Pt2MgGa [P4/mmm] by HSE06 → K0 156 GPa